DFT results

According to hybrid DFT (HSE06), Li$_9$SbAs$_2$ (Immm) has a total spin moment of 0.00 μB/formula unit.